Compound & Space group & Method & Result \\
\hline
Cu3Ti-type Cu₃Sn & - & GGA-PBEsol & unit-cell volume 110.6 Å³; number of formula units Z 2 \\
monoclinic Hf1 Si4 Ti1 W2 & #6 & GGA-PBE & unit cell volume 122.1 Å³; number of formula units Z 1 \\